{"formula": "PtAu", "sg": "P6̄m2", "xc": "HSE06", "volume of the unit cell [Å³]": 40.50, "number of formula units Z": 1}